NiAgPd2In2 in P3m1, +1% biaxial strain in the (11-20) plane
functional: r2SCAN
relative change in the (11-20) interplanar spacing: -0.936 %